Computed values

formula, symmetry, theory, result
ZnInAlSnN4, No. 4, r2SCAN+rVV10, computed direct gap Eg^dir 1.28 eV
TlAg2ScF6, No. 148, HSE06, "computed direct gap Eg^dir 5.22 eV; computed energy gap including spin-orbit interaction 5.02 eV; computed direct gap Eg,dir with spin-orbit coupling included 5.02 eV"